VCoBe2 (I4/mmm) by r2SCAN meta-GGA -> magnetic moment 0.00 μB/atom
NaIrS$_2$ (P6$_3$/mmc, #194) by r2SCAN+rVV10 -> formation energy -0.83 eV/atom